crystal  symmetry  functional  remark  frequency of the q = 0 transverse optical mode [cm^-1]
scheelite-type SrMoO4  I41/a  HSE06+D3  the highest polar mode's  835